| Crystal | Space group | Functional | Result |
|---|---|---|---|
| GaMo3O6 | Ia-3 | r2SCAN+U | cell volume V (80 atoms) 941.6 Å³ |
| cuprite (cuprous oxide) | - | AM05 | unit cell volume 76.27 Å³; number of formula units Z 2 |
| C16H14N2O4Pb | C2/c | r2SCAN+rVV10 | unit cell volume (Z = 4) 1477 Å³ |
| AuAsTe | P212121 | r2SCAN+D4 | unit cell volume (12 atoms) 315.4 Å³ |
| Au3PtGa4 | #123 | r2SCAN+SOC | cell volume 132.2 Å³; number of atoms in the cell 8; volume per atom 16.53 Å³ |
| barium azide | #70 | SevenNet-0 (machine-learned potential) | volume of the unit cell 1024 Å³; number of atoms in the cell 56 |
| V3Ta2WC6 | #99 | hybrid DFT (HSE06) | unit cell volume (Z = 1) 118.7 Å³; volume per atom 9.890 Å³ |
| V2O3 | C2/c | r2SCAN+U | conventional cell volume 202.8 Å³; number of atoms in the cell 20 |
| CsNa2LaCl6 | R3 | SCAN+rVV10 | volume of the unit cell (hexagonal axes, Z = 3) 877.1 Å³ |
| Fe2WO6 | P42/mnm | r2SCAN+U | unit-cell volume 193.1 Å³; number of atoms in the cell 18 |
| ThPI | #129 | r2SCAN+rVV10 | conventional cell volume 181.3 Å³; number of formula units Z 2; volume per atom 30.22 Å³ |
| C5H6N2 | P212121 | r2SCAN+rVV10 | cell volume 448.2 Å³; number of formula units Z 4 |
| Ti5Fe4Au | #123 | AM05 | volume of the unit cell (Z = 1) 131.5 Å³ |
| CSi3 | R3m | DFT-LDA | cell volume V (hexagonal axes) 166.5 Å³; number of formula units Z 3; volume per atom 13.87 Å³ |
| hafnium oxide | #12 | PET-OMAD-S (machine-learned potential) | unit cell volume 257.4 Å³; number of atoms in the cell 18 |
| zirconium germanate | #31 | rigid-ion Morse (force field) | cell volume V 133.0 Å³; number of atoms in the cell 12; volume per atom 11.08 Å³ |